DFT results

Formula; Symmetry; Functional; Result
lead metatantalate; No. 162; DFT-HSE06; cell volume (Z = 1) 131.8 Å³
Ag1 F6 Na1 Pt1; No. 149; PET-MAD-S 1.6+D3(BJ) (machine-learned potential); cell volume V (Z = 1) 132.0 Å³
Hf2 Ir1 Ni3; No. 166; AM05; "unit cell volume (hexagonal axes) 251.5 Å³; number of formula units Z 3; volume per atom 13.97 Å³"
Co5 Ga6 Ni1; No. 65; DFT-PBEsol; "unit-cell volume 277.2 Å³; number of atoms in the cell 24; volume per atom 11.55 Å³"
I2 O6 Ra1; No. 15; DFT-PBE; unit cell volume (36 atoms) 752.0 Å³
Co3 Cu1 Mo2; No. 166; SevenNet-l3i5 (machine-learned potential); "unit cell volume (hexagonal axes) 220.7 Å³; number of formula units Z 3"
Heusler ScCu2Ga; -; DFT-r2SCAN; volume of the unit cell (16 atoms) 230.4 Å³
Al2 Ga1 In1 N4; No. 12; DFT-PBEsol; "cell volume V 154.9 Å³; number of formula units Z 2"